Calculated properties

ordered Cu2Cd0.5Zn0.5SnS4 (P-42m, tetragonal)
functional: Boltzmann equation in r2SCAN
fraction of the phonon thermal conductivity carried by interband tunneling at 300 K (r2SCAN BTE): 3.16 %
κph anisotropy ratio (max/min, 300 K, r2SCAN-BTE): 1.27
κ_lat along the lowest-conductivity axis (T = 300 K, BTE, r²SCAN): 5.84 W m⁻¹ K⁻¹
average relative linewidth ⟨Γ/ω⟩ at 300 K from the r2SCAN phonon Boltzmann equation: 2.03 %
average κL at 300 K (BTE, r2SCAN): 6.89 W m⁻¹ K⁻¹

chalcopyrite MgSnAs2 (I-42d, tetragonal)
functional: Boltzmann equation in r2SCAN+rVV10
fraction of the phonon thermal conductivity carried by interband tunneling at 300 K (r2SCAN BTE): 0.93 %
κph anisotropy ratio (max/min, 300 K, r2SCAN-BTE): 1.04
κ_lat along the lowest-conductivity axis (T = 300 K, BTE, r²SCAN): 12.90 W m⁻¹ K⁻¹
average relative linewidth ⟨Γ/ω⟩ at 300 K from the r2SCAN phonon Boltzmann equation: 0.77 %
average lattice thermal conductivity at 300 K (r2SCAN+rVV10): 13.1 W m⁻¹ K⁻¹

monazite-type LaAsO4 (P21/c, monoclinic)
functional: Boltzmann equation in r2SCAN
fraction of the phonon thermal conductivity carried by interband tunneling at 300 K (r2SCAN BTE): 13.82 %
κph anisotropy ratio (max/min, 300 K, r2SCAN-BTE): 1.30
κ_lat along the lowest-conductivity axis (T = 300 K, BTE, r²SCAN): 2.39 W m⁻¹ K⁻¹
average relative linewidth ⟨Γ/ω⟩ at 300 K from the r2SCAN phonon Boltzmann equation: 2.29 %
r2SCAN direction-averaged lattice thermal conductivity κL at 300 K: 2.67 W m⁻¹ K⁻¹

SrRuO4 (I41/a)
functional: Boltzmann equation in r2SCAN
fraction of the phonon thermal conductivity carried by interband tunneling at 300 K (r2SCAN BTE): 23.43 %
average relative linewidth ⟨Γ/ω⟩ at 300 K from the r2SCAN phonon Boltzmann equation: 4.52 %

ordered Ga0.5Al0.5Sb (R3m, rhombohedral)
functional: Boltzmann equation in r2SCAN+rVV10
fraction of the phonon thermal conductivity carried by interband tunneling at 300 K (r2SCAN BTE): 0.13 %
κph anisotropy ratio (max/min, 300 K, r2SCAN-BTE): 1.08
κ_lat along the lowest-conductivity axis (T = 300 K, BTE, r²SCAN): 38.12 W m⁻¹ K⁻¹
average relative linewidth ⟨Γ/ω⟩ at 300 K from the r2SCAN phonon Boltzmann equation: 0.39 %
average κL at 300 K (BTE, r2SCAN): 40.16 W m⁻¹ K⁻¹